When LiICl2 (R-3m, No. 166) is calculated with r²SCAN+D4, the formation energy is -1.11 eV per atom.
When KBaTaO4 (potassium barium tantalum oxide) (I4mm, No. 107) is calculated with DFT-r2SCAN, the formation energy is -2.98 eV per atom.